Computed values

Compound  Space group  System  observed  Theory  Remark  Result
LaCrO4Cl  C2/m, No. 12  -  -  r2SCAN meta-GGA  -  ⟨V_Bader⟩(La) 18.6 Å3; ⟨V_Bader⟩(Cr) 7.2 Å3; ⟨V_Bader⟩(Cl) 31.6 Å3; ⟨V_Bader⟩(O) 16.6 Å3
53HfO2·47TiO2 glass  -  -  -  r2SCAN+rVV10  a learned potential made the glass  isochoric specific heat capacity from harmonic phonons at 100 K 0.143 J g⁻¹ K⁻¹; isochoric specific heat capacity from harmonic phonons at 150 K 0.223 J g⁻¹ K⁻¹; isochoric specific heat capacity from harmonic phonons at 200 K 0.287 J g⁻¹ K⁻¹; isochoric specific heat capacity from harmonic phonons at 250 K 0.336 J g⁻¹ K⁻¹; isochoric specific heat capacity from harmonic phonons at 300 K 0.371 J g⁻¹ K⁻¹; isochoric specific heat capacity from harmonic phonons at 400 K 0.418 J g⁻¹ K⁻¹
Zr3Cu4  I4/mmm, No. 139  -  -  r2SCAN meta-GGA  -  average volume per atom 16.5 Å^3/atom
CdI2-type HfS2  -  P = 2 GPa  HfS2 (P-3m1) at ambient pressure: band gap 1.9 eV  MN12-SX  -  calculated energy band gap 1.78 eV
Sc2CoSi2  C2/m, No. 12  -  -  HSE06 hybrid DFT  -  mean density of states in a window of roughly ±0.4 eV centred on EF 0.470 states/eV per atom
Ba3Bi2TeO9  P-3c1  -  -  r2SCAN meta-GGA  -  largest ωLO among the polar modes 667 1/cm
Ga2AsBi  I-42d, No. 122  keeping the Al2AsBi lattice  -  DFT (PBEsol)  -  min. optical phonon freq. at Γ (imag. as negative) 43.42 1/cm
Ta3SBr7  Cm  -  -  r2SCAN+rVV10 and r2SCAN  -  stiffness matrix element C11 117 GPa; stiffness matrix element C12 32.1 GPa; stiffness matrix element C13 10.8 GPa; stiffness matrix element C22 116 GPa; stiffness matrix element C23 10.4 GPa; stiffness matrix element C33 35.9 GPa
HfFeBC  P4/nmm  +4.5% biaxial strain in the (001) plane, other dimensions held  -  PBEsol+DMFT  not the ground state  largest screened d-shell local moment in the paramagnetic phase 0.981 μ_B; largest instantaneous d-electron local moment 1.968 μ_B; quasiparticle mass enhancement 2.301
cubic iron rhodium (110) with a cubic TbHg (110) overlayer  -  -  -  r2SCAN+rVV10  -  work of separation 3.15 J/m2; shortest interatomic distance across the interface 2.57 Å; Φ(film) − Φ(substrate) -1.14 eV
PbC4NH5S2  P-1  holes  -  HSE06 with spin–orbit coupling  -  thermopower at 900 K for a doping level of 1e+18 cm⁻³ 712 μV/K; thermopower at 900 K for a doping level of 1e+19 cm⁻³ 514 μV/K; thermopower at 900 K for a doping level of 1e+20 cm⁻³ 316 μV/K; thermopower at 900 K for a doping level of 1e+21 cm⁻³ 119 μV/K
MgBe2As2  P-3m1, No. 164  -  -  r2SCAN with spin–orbit coupling  The undoped crystal's own electrons and holes change the coefficient by 10 μV/K or more up to 10¹⁸ per cm³ at 900 K, and the second set's often at heavier doping and lower temperature too. Those values hang on the gap, and on giving electrons and holes the same relaxation time. r2SCAN usually makes a gap too narrow. HSE06 gives these bands a gap of 0.84 eV  undoped Seebeck coefficient at 600 K -220 μV/K; undoped Seebeck coefficient at 900 K -174 μV/K
kuksite (Pb3Zn3(TeO6)(PO4)2)  -  -  -  r2SCAN meta-GGA  -  6s orbital population per Pb atom (occupied states) 1.9; VBM-referenced center of mass of the occupied Pb 6s partial DOS -4.87 eV; 6p orbital population per Pb atom (occupied states) 0.9; VBM-referenced center of mass of the occupied Pb 6p partial DOS -2.82 eV; 3d orbital population per Zn atom (occupied states) 9.9; VBM-referenced center of mass of the occupied Zn 3d partial DOS -3.89 eV
Li3Sc3TiSe8  R-3m, No. 166  -  -  r2SCAN meta-GGA  -  mh (∥ ab) 0.33 m_e; c-axis hole mass mh,c 4.2 m_e
Ba12FeSi3S20  Pm, No. 6  evaluated at temperature T = 300 K  -  r2SCAN+rVV10  -  3rd-order/2nd-order force ratio in percent for thermal displacements with classical statistics 19; Γ_4ph as a percentage of Γ_total for heat-carrying phonons 6; 100 × κC/(κP + κC) 19
YInOTe2  P4/nmm, No. 129  keeping the YInOSe2 lattice  -  r2SCAN meta-GGA  -  mean density of states in a window of roughly ±0.2 eV centred on EF 0.197 states/eV per atom